With PBE, we obtain for Au substituting for Hg in HgZn3S3Se in P3m1 (1 in 4) a cell parameter a of 3.927 angstrom, a unit cell dimension c of 13.27 angstrom, an average distance from the dopant site to its 4 nearest neighbors of 2.551 angstrom and a change in average atomic volume of -1.352 %.
With r2SCAN, we obtain for CsTaTeO6 in P312 a heat of formation of -2.06 eV per atom.
Calculations on ZrNiSn half-Heusler with r2SCAN yield a lowest ω_opt(Γ) (< 0 if imaginary) of 197.2 cm⁻¹.
With r2SCAN+D4, we obtain for (C3N3Cl3)(Cl2)3 in R3 a calculated minimum vertical gap between the valence and conduction bands of 3.29 eV.